First-principles data

formula & space group & method & unit-cell volume [Å³] & number of formula units Z \\
\hline
YZn$_2$Ga$_2$ & I4/mmm, #139 & r2SCAN & 179.1 & 2 \\